DFT results

Cs6Ti2O7 in P2_1/c by DFT (r2SCAN) -> field gradient Vzz (Ti) 2.60 ×10²¹ V/m², field gradient's asymmetry (Ti) 0.33, quadrupole coupling size (Ti) 15.5 MHz, highest NQR line (Ti) 3.29 MHz
tetragonal YSi2(001) deposited on Si3Ge(110) [diamond structure (100)] by r2SCAN+rVV10 -> shortest distance across 2.43 Å, interface dipole -0.190 eV